Simulation summary

r2SCAN with HSE06 band edges gives a tin atom occupying a bismuth lattice site in Bi₂TbO₄Br in P4/mmm (in the growth that favours it most) a formation energy with Fermi level at valence band top (charge 0) of 1.27 eV and a formation energy with Fermi level at valence band top (charge -1) of 2.88 eV.